1. C5H5NICl (space group P21/m): r²SCAN+rVV10 shifted to the HSE06 gap direct-transition absorption onset at α = 1 × 10⁴ cm⁻¹ 3.11 eV, theoretical absorption onset relative to the band gap 0.05 eV, direct-transition absorption onset at α = 10 × 10⁴ cm⁻¹ 3.20 eV, α_direct at λ = 589 nm 0.00 per μm, maximum theoretical PV efficiency for a 0.5-micrometer-thick absorber (direct absorption only) 3.4 %
2. Ag3 Cu3 P2 S8 (space group P1, no. 1), S_i: r²SCAN with HSE06 band edges E(0/−2) - E_VBM 1.90 eV, E_CBM - E(0/−2) 0.44 eV
3. barium magnesium palladium germanide (BaMgPdGe2) (space group I-4m2, no. 119): r2SCAN meta-GGA volume 22 Å3/atom
4. Y5Ru3Ga2 intermetallic (space group I213, no. 199): r2SCAN meta-GGA ruthenium electric field gradient (V_zz) -14.9 ×10²¹ V/m², Ru-site field-gradient asymmetry parameter 0.90, absolute value of the nuclear quadrupole coupling constant of ruthenium 166 MHz, highest nuclear quadrupole resonance frequency of ruthenium 44.5 MHz, gallium electric field gradient (V_zz) 9.44 ×10²¹ V/m², Ga-site field-gradient asymmetry parameter 0.00
5. CmBr2Cl (space group Pm, no. 6): r²SCAN+rVV10 theoretical E_g (with SOC) 2.88 eV
6. hafnium zirconium tantalum germanide (HfZrTa2Ge2) (space group I4mm, no. 107): r2SCAN meta-GGA ρ 11.67 g cm⁻³, avg. NN distance r_NN 2.768 Å, a-axis lattice constant 3.864 Å, c 14.81 Å, mean distance between the tantalum site and the 8 closest atoms 2.755 Å
7. lanthanum rhodium boride (LaRhB) (space group R3m, no. 160): r2SCAN meta-GGA ρ 7.74 g cm⁻³, ΔE vs. competing phases 295 meV per atom, cohesive energy 5.64 eV atom⁻¹, density of states at the Fermi level 0.70 per eV per atom
8. Y3Mg3PtGa2 (space group P-62m): r2SCAN meta-GGA unscreened plasma frequency 3.30 eV, √⟨v_F²⟩ 4.08 ×10⁵ m/s, interconnect figure of merit ρλ 20.3 ×10⁻¹⁶ Ω m², min. plasma freq. 2.47 eV, highest plasma frequency ω_p in any direction 4.53 eV, resistivity–mean free path product along the best axis 11.2 ×10⁻¹⁶ Ω m²
9. Al1 Cd1 P1 Se1 (space group R3m, no. 160), in the CdAlAsSe lattice: DFT (PBEsol) lowest zone-centre optic mode frequency (negative when imaginary) 66.57 cm^-1
10. Ge3 Ru16 Sb4 Sc2 V6 Zn1 (space group R-3m, no. 166): r2SCAN meta-GGA volume 14 Å3/atom
11. KZn(HPO4)(H2PO4)·H2O (space group P-1): r2SCAN meta-GGA potassium electric field gradient (V_zz) -0.99 ×10²¹ V/m², K-site field-gradient asymmetry parameter 0.63, absolute value of the nuclear quadrupole coupling constant of potassium 1.44 MHz, highest nuclear quadrupole resonance frequency of potassium 0.768 MHz, zinc electric field gradient (V_zz) 2.57 ×10²¹ V/m², Zn-site field-gradient asymmetry parameter 0.86
12. Ag2Au5Al intermetallic (space group Pbam, no. 55): r2SCAN meta-GGA interband ε_2 averaged over 800–2500 nm 41